Simulation summary

In2AgAuAs4 (P-1, triclinic) by MS-B86bl -> volume of the conventional unit cell 178.0 Å³, number of atoms in the cell 8
KAgO2 (Pmmm, orthorhombic) by SCAN -> cell volume V (Z = 1) 61.91 Å³
Mg2SnSiN4 (C2, monoclinic) by r2SCAN -> conventional cell volume (32 atoms) 388.7 Å³
tetragonal Rh2CoSb by r2SCAN -> unit cell volume 116.5 Å³, number of atoms in the cell 8, volume per atom 14.56 Å³